DFT results

| Formula | Space group | Method | Result |
|---|---|---|---|
| Zn₅MgTe₆ | P3m1 | PET-OMat-S (machine-learned potential) | cell volume 364.6 Å³; number of formula units Z 1; volume per atom 30.38 Å³ |
| CuAu-ordered GaSb₀.₅As₀.₅ | P4̄m2 | r2SCAN+rVV10 | cell volume 101.6 Å³; number of atoms in the cell 4; volume per atom 25.40 Å³ |
| Rb₄OBr₂ | I4/mmm | HSE06 | cell volume (Z = 2) 522.3 Å³ |
| In2Sc4AlN7 | Imm2 | PBE | cell volume (Z = 2) 324.5 Å³ |
| Sn₂BaO₃ | Imma | optPBE-vdW | cell volume (Z = 4) 535.3 Å³ |
| SrCu2Si2 | Fmmm | LDA | cell volume 325.4 Å³; number of formula units Z 4 |
| Mn₂Ca₄As₂Te₃ | P3̄m1 | r²SCAN | cell volume 300.7 Å³; number of atoms in the cell 11 |
| VCrB4 | P6/mmm | r²SCAN | cell volume 47.16 Å³; number of atoms in the cell 6 |